Simulation summary

Compound  Case  Method  Unpaired electrons (charge -1)  Unpaired electrons (charge -2)
defect chalcopyrite CdAl2Te4  V_Cd  r²SCAN+rVV10 with HSE06 band edges  1  0.00